Computed values

r2SCAN on a learned potential's paths gives Ba(i) diffusion in trigonal Ba6NiCu in P-31c (path: the easiest) a migration barrier of 0.06 eV.
HSE06 gives Zn-vacancy-assisted migration of Zn-site Be in ZnSe (doubly negative) a 3D migration barrier of 1.69 eV and a highest solute-jump saddle-point energy E_sp of 1.69 eV.
CCSD(T) embedded in RPA+ predicts that Ga(i) diffusion in AlN (triply positive) (remark: this method missed its lab check) has a migration energy within the (0 0 1) plane of 1.58 eV.
CCSD(T) embedded in RPA+ predicts that F-vacancy-assisted migration of F-site O in orthorhombic YF3 (net charge 0) (remark: this method missed its lab check) has a 3D migration barrier of 0.58 eV.
RPA+ on HSE06's orbitals predicts that Zn(i) diffusion in θ-Al2O3 (net charge 0) (remark: this method missed its lab check) has an activation energy for migration along [0 1 0] of 0.55 eV.
r2SCAN gives Br migration by the interstitial mechanism in GaN in P63mc (wurtzite, charge +1) (remark: In r2SCAN a form with the displaced host atom further from the guest, or the host further rearranged, lies up to 0.2 eV below the lowest compact form) a migration barrier within the (0 0 1) plane of 1.14 eV and an upper-bound estimate of the three-dimensional migration energy barrier of 1.23 eV.
HSE06 predicts that Ge(i) diffusion in hexagonal La2O3 in P-3m1 (net charge 0) (remark: The lowest form's or the saddle's largest moves, in the smaller cell and then in HSE06, add up to over 0.8 Å, so HSE06's value is less sure) has a migration barrier within the (0 0 1) plane of 0.85 eV.
r2SCAN on a learned potential's paths gives O migration by the vacancy mechanism in CaAl2O4 in P21/m (charge: -2, path: the easiest) a migration barrier of 1.08 eV.
r2SCAN gives V migration by the interstitial mechanism in GaP (zinc-blende, charge +2, unpaired electrons: 3) a 3D migration barrier of 1.58 eV.
HSE06 gives C-vacancy-assisted migration of C-site O in 4H-SiC (net charge 0) (remark: this method missed its lab check) a migration energy within the (0 0 1) plane of 3.23 eV.
r2SCAN gives Sb(i) diffusion in bixbyite In2O3 (triply positive) (remark: In r2SCAN a form with the displaced host atom further from the guest, or the host further rearranged, lies up to 0.4 eV below the lowest compact form; this method missed its lab check) a 3D migration barrier of 1.33 eV.
RPA+ on r2SCAN's orbitals predicts that Hf(i) diffusion in zinc blende BN (net charge +4) (remark: this method missed its lab check) has a 3D migration barrier of 4.25 eV.